DFT (r2SCAN) gives a mercury-for-aluminum substitution (Hg_Al) in AgAl3Ti2 (space group R-3m) (on 1 of 12 sublattice sites) an average DOS within approximately ±0.4 eV of the Fermi level of 0.512 states/eV per atom, a spin polarisation of the electronic states near the Fermi level of -28.71 %, a total spin moment per cell of 8.192 μB and a largest local spin magnetic moment μ_spin of 1.006 μB.

DFT (r2SCAN) gives Co7Ga3 (space group C2/m) an elastic constant C11 of 358 GPa, an elastic constant C12 of 83.8 GPa, an elastic constant C13 of 115 GPa, an elastic constant C22 of 333 GPa, an elastic constant C23 of 133 GPa and an elastic constant C33 of 300 GPa.